a-In0.37Mg0.27Sn0.19W0.17O1.715; r2SCAN+rVV10 (remark: a learned potential made the glass); density ρ 6.28 g/cm3
Mg2RhPt3Si4 (space group P-4m2); r²SCAN; magnesium electric field gradient (Vzz) 0.51 ×10²¹ V/m²; asymmetry parameter of the electric field gradient at Mg 0.09; magnitude of CQ(Mg) 2.45 MHz; highest nuclear quadrupole resonance frequency of magnesium 0.735 MHz; asymmetry parameter of the electric field gradient at Rh 0.00
Ca5Au2 (space group C2/c); r²SCAN; daylight transmittance of a 10 nm film 46 %; energy width ΔE of the hyperbolic window 0.00 eV; absorptive part ε2 of the interband dielectric function averaged from 800 to 2500 nm 30
zinc-blende InP (space group F-43m), P self-interstitial (P_i); r2SCAN+rVV10 with HSE06 band edges; ε(+3/+2) − Ev 0.06 eV; Ec − ε(+3/+2) 1.36 eV; ε(+2/+1) − Ev 0.23 eV; Ec − ε(+2/+1) 1.19 eV; ε(+1/0) − Ev 0.71 eV; donor ionization energy (+1/0) 0.71 eV
Mn2Sn3O8 (space group C2/m); r2SCAN+U; mean free path at which the normalized cumulative κph reaches 0.5 at 300 K in r²SCAN+U BTE calculations 84.5 nm; relative weight of four-phonon processes in the scattering of heat-conducting phonons at 300 K (r2SCAN+U Boltzmann transport) 5.1 %
amorphous Hf2Si2O5N2, Se on Si's site, mean over sites; HSE (remark: this method failed its lab check in oxides; a learned potential made the glass); acceptor ionization energy (0/-1) 2.35 eV; Ec − ε(0/-1) 2.04 eV
PdGe2Te4 (space group R-3m); r2SCAN+rVV10; shortest Pd–Te bond length 2.72 Å; shortest Ge–Te bond length 2.76 Å
Zr3PdN (space group Cmcm); r²SCAN; nitrogen electric field gradient (Vzz) -0.40 ×10²¹ V/m²; asymmetry parameter of the electric field gradient at N 0.89; magnitude of CQ(N) 0.197 MHz; highest nuclear quadrupole resonance frequency of nitrogen 0.191 MHz
BaAu (space group P63/mmc); GGA-PBEsol; average DOS within approximately ±0.4 eV of the Fermi level 0.757 states/eV per atom; Hill shear modulus 7.67 GPa; Hill-averaged Young's modulus 20.49 GPa; elastic constant C11 56.03 GPa; elastic constant C12 36.03 GPa; elastic constant C13 6.88 GPa
BaCo2O3 (space group I41/amd); r²SCAN; maximum on-site magnetic moment 0.91 μ_B; spontaneous magnetization 0.00 T; energy of the lowest non-ferromagnetic order relative to the ferromagnetic state -35 meV per magnetic atom
SiP2O7 (space group P63/m), Cl on O's site, site 12i at 0.06 0.33 0.09; HSE; ε(+1/-1) − Ev 4.82 eV; Ec − ε(+1/-1) 3.37 eV
MgCo4(P2O7)4 (space group P1); r2SCAN+U; elastic tensor component C11 114 GPa; elastic tensor component C12 29.8 GPa; elastic tensor component C13 27.5 GPa; elastic tensor component C22 83.3 GPa; elastic tensor component C23 50.0 GPa; elastic tensor component C33 149 GPa